Simulation summary

At the DFT (PBEsol) level, CuScW2O8 (P2) shows a unit cell volume of 135.1 Å³, a number of atoms in the cell of 12 and a volume per atom of 11.26 Å³. According to r2SCAN+rVV10, Mg2OsH6 (R-3) has a unit cell volume (hexagonal axes, 27 atoms) of 217.9 Å³. At the DFT (r2SCAN) level, LiGaS2 (P-4m2) shows a unit cell volume (4 atoms) of 78.72 Å³ and a volume per atom of 19.68 Å³. At the EAM (force field) level, TiNi3 (Pmmn) shows a unit cell volume (Z = 2) of 98.56 Å³. At the Stillinger-Weber (force field) level, ordered HgS0.5Se0.5 (R3m) shows a unit cell volume (hexagonal axes) of 318.8 Å³, a number of atoms in the cell of 12 and a volume per atom of 26.57 Å³. At the r2SCAN+rVV10 level, TlCuHfSe3 (Cmcm) shows a unit cell volume (24 atoms) of 557.3 Å³ and a volume per atom of 23.22 Å³. At the DFT (PBEsol) level, Fe3Ga (I4/mmm) shows a unit cell volume (8 atoms) of 90.95 Å³. At the MS0 level, ordered In0.2Al0.8N (I4/m) shows a unit cell volume of 184.0 Å³ and a number of atoms in the cell of 20. According to r2SCAN+rVV10, MoO3 (P21/c) has a unit cell volume of 201.9 Å³, a number of formula units Z of 4 and a volume per atom of 12.62 Å³. According to DFT (LDA), TiMo2Si6 (C222) has a unit cell volume of 237.0 Å³ and a number of formula units Z of 2. At the DFT (r2SCAN) level, K2SrHgF6 (P21/c) shows a unit cell volume of 360.6 Å³ and a number of atoms in the cell of 20. At the DFT (PBE) level, rutile HfO2 (P42/mnm) shows a unit cell volume of 76.14 Å³, a number of formula units Z of 2 and a volume per atom of 12.69 Å³. According to r2SCAN+rVV10, N3H (Cc) has a unit cell volume (Z = 16) of 730.9 Å³. According to DFT (r2SCAN), La3Y3In2GaGe3 (C2) has a unit cell volume of 649.2 Å³ and a number of formula units Z of 2. According to DFT (r2SCAN), BaNi5P3 (Cmcm) has a unit cell volume (36 atoms) of 503.3 Å³. At the DFT (r2SCAN) level, La2PdGa (Amm2) shows a unit cell volume of 214.7 Å³, a number of formula units Z of 2 and a volume per atom of 26.84 Å³. According to PET-OMat-S (machine-learned potential), CrNi3As2 (Ibam) has a unit cell volume (Z = 4) of 310.3 Å³. At the r2SCAN+U level, FeWO4 (P-1) shows a unit cell volume (12 atoms) of 135.4 Å³. At the DFT (r2SCAN) level, Al2ScSn (P4/mmm) shows a unit cell volume of 76.70 Å³ and a number of formula units Z of 1. At the DFT (PBEsol) level, Sr4Ag2N (I4/mmm) shows a unit cell volume of 415.7 Å³ and a number of atoms in the cell of 14. At the hybrid DFT (HSE06) level, Nb6MnIn (Pm-3) shows a unit cell volume (Z = 1) of 137.4 Å³. According to DFT (r2SCAN), Mg2CdTeSe2 (Cmc21) has a unit cell volume of 699.1 Å³ and a number of formula units Z of 4. At the DFT (r2SCAN) level, CoCrO3 (R-3) (remark: doubtful) shows a unit cell volume (hexagonal axes, Z = 6) of 278.5 Å³ and a volume per atom of 9.284 Å³. According to DFT (r2SCAN), La4BiO4Br (Cmmm) has a unit cell volume of 450.4 Å³, a number of atoms in the cell of 20 and a volume per atom of 22.52 Å³. According to DFT (r2SCAN), Ta2WB2 (P4/mbm) has a unit cell volume of 121.6 Å³ and a number of atoms in the cell of 10. According to DFT (PBEsol), CaZn2P2 (P-3m1) has a unit cell volume of 92.75 Å³ and a number of atoms in the cell of 5. According to DFT (PBEsol), ordered Ba0.5Sr0.5Cl2 (R-3m) has a unit cell volume (hexagonal axes) of 530.8 Å³, a number of atoms in the cell of 18 and a volume per atom of 29.49 Å³. According to rVV10, Nb2WS5Se (Cm) has a unit cell volume (Z = 2) of 359.5 Å³. At the DFT (r2SCAN) level, LiY2Mg2AlB12 (Pmm2) shows a unit cell volume (Z = 1) of 178.7 Å³ and a volume per atom of 9.930 Å³. According to DFT (r2SCAN), Li3Zn2Be2Al3S10 (Pna21) has a unit cell volume (Z = 4) of 1478 Å³. At the DFT (r2SCAN) level, DyOF (F-43m) shows a unit cell volume (Z = 4) of 154.7 Å³. At the TM level, WS3 (Pm-3m) shows a unit cell volume of 101.4 Å³ and a number of formula units Z of 1.